DFT results

Li2SrNpF8 (C2); DFT-r2SCAN; elastic stiffness constant C46: 1.7 GPa
Mn2 Mo1 V3 (P4/mmm, tetragonal); DFT-r2SCAN; elastic stiffness constant C11: 268 GPa; elastic stiffness constant C12: 43.3 GPa; elastic stiffness constant C13: 51.4 GPa; elastic stiffness constant C33: 297 GPa; elastic stiffness constant C44: 89.9 GPa; elastic stiffness constant C66: 87.8 GPa
C7H13Cl3HgN2 (Cc, monoclinic); r2SCAN+rVV10; elastic stiffness constant C46: -1.0 GPa
C6H15NO4 (P-3, trigonal); r2SCAN+rVV10; elastic stiffness constant C15: 1.2 GPa
Ge1 In2 Si1 Sr1 (P3m1, trigonal); DFT-r2SCAN; elastic stiffness constant C11: 106 GPa; elastic stiffness constant C12: 28.6 GPa; elastic stiffness constant C13: 26.9 GPa; elastic stiffness constant C33: 76.3 GPa; elastic stiffness constant C44: 23.5 GPa; elastic stiffness constant C14: 2.1 GPa
Hf2 N3 Sc2 (C2/m, monoclinic); DFT-r2SCAN; elastic stiffness constant C11: 384 GPa; elastic stiffness constant C12: 95.3 GPa; elastic stiffness constant C13: 105 GPa; elastic stiffness constant C22: 417 GPa; elastic stiffness constant C23: 92.5 GPa; elastic stiffness constant C33: 334 GPa
Bi5O2S5 (C2/m); DFT-r2SCAN; elastic stiffness constant C11: 64.9 GPa; elastic stiffness constant C12: 42.6 GPa; elastic stiffness constant C13: 19.2 GPa; elastic stiffness constant C22: 104 GPa; elastic stiffness constant C23: 23.0 GPa; elastic stiffness constant C33: 77.5 GPa
Mn3 N1 Ru1 (Pmmm, orthorhombic); DFT-r2SCAN; elastic stiffness constant C11: 284 GPa; elastic stiffness constant C12: 85.5 GPa; elastic stiffness constant C13: 47.9 GPa; elastic stiffness constant C22: 315 GPa; elastic stiffness constant C23: 94.8 GPa; elastic stiffness constant C33: 273 GPa
B11 Ta8 (Imm2, orthorhombic); DFT-r2SCAN; elastic stiffness constant C11: 541 GPa; elastic stiffness constant C12: 178 GPa; elastic stiffness constant C13: 178 GPa; elastic stiffness constant C22: 589 GPa; elastic stiffness constant C23: 147 GPa; elastic stiffness constant C33: 590 GPa
As2 Hf1 Si2 Ta1 (P4mm, tetragonal); DFT-r2SCAN; elastic stiffness constant C11: 270 GPa; elastic stiffness constant C12: 89.3 GPa; elastic stiffness constant C13: 79.6 GPa; elastic stiffness constant C33: 313 GPa; elastic stiffness constant C44: 77.2 GPa; elastic stiffness constant C66: 144 GPa
Cr2 V4 W3 (C2/m, monoclinic); DFT-r2SCAN; elastic stiffness constant C46: -1.8 GPa
Co2 Mn1 Mo1 (P4/mmm, tetragonal); DFT-r2SCAN; elastic stiffness constant C11: 351 GPa; elastic stiffness constant C12: 87.9 GPa; elastic stiffness constant C13: 150 GPa; elastic stiffness constant C33: 329 GPa; elastic stiffness constant C44: 122 GPa; elastic stiffness constant C66: 76.9 GPa